Compound	Symmetry	Theory	Remark	Result
Y5Tc2O12	C2/m	r2SCAN	-	mean combined spin moment of each Tc atom and the polarization it induces 1.59 Bohr magnetons
NiSbO2	R-3m	r2SCAN	-	mean combined spin moment of each Ni atom and the polarization it induces 1.81 Bohr magnetons
NiCrO4·H2O	C2/c	r2SCAN+U	-	mean combined spin moment of each Ni atom and the polarization it induces 2 Bohr magnetons
SrCaMnS3	Pnma	r2SCAN	-	mean combined spin moment of each Mn atom and the polarization it induces 4.88 Bohr magnetons
BaPbMnSe3	Cmcm	r2SCAN	-	mean combined spin moment of each Mn atom and the polarization it induces 4.94 Bohr magnetons
Ba3BiRh2O9	P-3m1	r2SCAN	-	mean combined spin moment of each Rh atom and the polarization it induces 1.49 Bohr magnetons
Ni2PtUO8	Cmmm	r2SCAN	-	mean combined spin moment of each Ni atom and the polarization it induces 2 Bohr magnetons
Er3NiGaS7	P6_3	r2SCAN	-	mean combined spin moment of each Ni atom and the polarization it induces 1.91 Bohr magnetons
SrCr3Ti4O12	Im-3	r2SCAN+U	-	mean combined spin moment of each Cr atom and the polarization it induces 4 Bohr magnetons
V2CoPd	P4/mmm	r2SCAN	With all its spins parallel, the crystal lies 16 meV per spin above this order in r2SCAN, which is far less than in the model. So its spins don't follow the model, and none of these values can be relied on	mean combined spin moment of each V atom and the polarization it induces 0.80 Bohr magnetons; mean combined spin moment of each Co atom and the polarization it induces 1.21 Bohr magnetons
LaCoSi	P4/nmm	r2SCAN	With all its spins parallel, the crystal lies 3.3 meV per spin above this order in r2SCAN+rVV10, which is far less than in the model. So its spins don't follow the model, and none of these values can be relied on	mean combined spin moment of each Co atom and the polarization it induces 0.49 Bohr magnetons
Ca4RuO6	R-3c	r2SCAN	-	mean combined spin moment of each Ru atom and the polarization it induces 2 Bohr magnetons
KTl2WF6	P21/c	r2SCAN+U	-	mean combined spin moment of each W atom and the polarization it induces 3 Bohr magnetons
AcCoSbO6	C2	r2SCAN+U	-	mean combined spin moment of each Co atom and the polarization it induces 1 Bohr magnetons
MnCr2HfS6	R3	r2SCAN	-	mean combined spin moment of each Mn atom and the polarization it induces 4.78 Bohr magnetons
Cs3MnO4	Imm2	r2SCAN+U	-	mean combined spin moment of each Mn atom and the polarization it induces 2 Bohr magnetons